{"formula": "Sr₂ZnO₃", "sg": "Cmc2₁", "xc": "r²SCAN", "cell volume V (Z = 4) [Å³]": 410.6}
{"formula": "Pb₂CdWO₆", "sg": "R3", "xc": "r²SCAN", "volume of the unit cell (hexagonal axes) [Å³]": 425.1, "number of formula units Z": 3}
{"formula": "Fe₃Ir₃Ga₂", "sg": "P-4m2", "xc": "r²SCAN", "cell volume (8 atoms) [Å³]": 106.2}
{"formula": "BiThTe", "sg": "P4/nmm", "xc": "r²SCAN+rVV10", "conventional cell volume (6 atoms) [Å³]": 186.5, "volume per atom [Å³]": 31.08}
{"formula": "monoclinic sodium metathioantimonite", "xc": "OFR2", "cell volume V (Z = 4) [Å³]": 374.1}
{"formula": "C20H39N5O7", "sg": "P1", "xc": "r²SCAN+rVV10", "unit-cell volume [Å³]": 565.9, "number of atoms in the cell": 71}
{"formula": "GeSbSe₃", "sg": "R-3", "xc": "r²SCAN+D3(BJ)", "conventional cell volume (hexagonal axes, Z = 6) [Å³]": 804.0}
{"formula": "Na2TlPTe4", "sg": "I-42m", "xc": "HSE", "unit cell volume (Z = 2) [Å³]": 564.9}
{"formula": "AgCd₂GaS₄", "sg": "Pmn2₁", "xc": "r²SCAN0", "volume of the unit cell (Z = 2) [Å³]": 373.4}
{"formula": "Ca₂ZnNSb", "sg": "P2₁/m", "xc": "HSEsol", "unit cell volume (10 atoms) [Å³]": 213.1}
{"formula": "Cu2HgGeTeS3", "sg": "Cm", "xc": "r²SCAN", "unit-cell volume [Å³]": 350.7, "number of formula units Z": 2}
{"formula": "SbB₃O₆", "sg": "C2", "xc": "r²SCAN", "unit cell volume (20 atoms) [Å³]": 221.0}
{"formula": "La₆Ru₂Pd", "sg": "C2/m", "xc": "r²SCAN", "conventional cell volume (18 atoms) [Å³]": 567.4}
{"formula": "Tl₄PbTe₃", "sg": "I4/mcm", "xc": "vdW-DF3-opt2", "unit cell volume [Å³]": 1039, "number of atoms in the cell": 32}
{"formula": "MgTa2Mn", "sg": "P4/nmm", "xc": "r²SCAN", "unit cell volume [Å³]": 1379, "number of formula units Z": 20}
{"formula": "Ca₃MgC₆", "sg": "Pm", "xc": "r²SCAN", "volume of the conventional unit cell (10 atoms) [Å³]": 157.5}
{"formula": "In₂PSb", "sg": "I-42d", "xc": "GGA-PBEsol", "cell volume V [Å³]": 473.7, "number of formula units Z": 4}
{"formula": "Hf5Ta", "sg": "P-62m", "xc": "GGA-PBEsol", "cell volume V [Å³]": 125.6, "number of formula units Z": 1, "volume per atom [Å³]": 20.94}
{"formula": "InSCl", "sg": "Pmmn", "xc": "r²SCAN+rVV10", "cell volume V [Å³]": 143.0, "number of atoms in the cell": 6}
{"formula": "Hf₃PtS₂Se₆", "sg": "P2/m", "xc": "PET-OMat-S+D3(BJ) (machine-learned potential)", "conventional cell volume [Å³]": 273.1, "number of formula units Z": 1, "volume per atom [Å³]": 22.76}
{"formula": "In₃GaAl₂P₆", "sg": "Pmm2", "xc": "DFT-LDA", "conventional cell volume (Z = 1) [Å³]": 265.6}
{"formula": "NiF3", "sg": "R-3", "xc": "PBE+U", "cell volume V (hexagonal axes, Z = 6) [Å³]": 281.3, "volume per atom [Å³]": 11.72}
{"formula": "Zr4WZn3", "sg": "P4/mmm", "xc": "MACE-MPA-0 (machine-learned potential)", "unit-cell volume (8 atoms) [Å³]": 149.6}
{"formula": "Hf₂MnIr₂NiAl₂", "sg": "P-4m2", "xc": "HSE", "unit-cell volume (8 atoms) [Å³]": 118.0}
{"formula": "TaNbZn", "sg": "P4/nmm", "xc": "HSE", "volume of the conventional unit cell [Å³]": 103.1, "number of formula units Z": 2}
{"formula": "Zn2Al", "sg": "I4/mmm", "xc": "r²SCAN", "cell volume V (Z = 2) [Å³]": 90.12}
{"formula": "CsCdHfF₇", "sg": "Cmcm", "xc": "r²SCAN", "volume of the unit cell [Å³]": 662.8, "number of atoms in the cell": 40, "volume per atom [Å³]": 16.57}
{"formula": "Rb₂PtSe₂", "sg": "Immm", "xc": "GGA-PBEsol", "volume of the conventional unit cell (10 atoms) [Å³]": 286.0, "volume per atom [Å³]": 28.60}
{"formula": "KInSe₂", "sg": "I-42d", "xc": "PET-OMat-S+D3(BJ) (machine-learned potential)", "unit-cell volume (Z = 4) [Å³]": 508.4, "volume per atom [Å³]": 31.77}
{"formula": "InSn₇", "sg": "I-42m", "xc": "GGA-PBEsol", "cell volume V [Å³]": 428.7, "number of atoms in the cell": 16}
{"formula": "TiMoN₂", "sg": "P312", "xc": "r²SCAN-L", "unit cell volume [Å³]": 118.6, "number of formula units Z": 3}
{"formula": "HgZn₅S₃Se₃", "sg": "P3m1", "xc": "MACE-MPA-0 (machine-learned potential)", "volume of the conventional unit cell [Å³]": 276.9, "number of formula units Z": 1}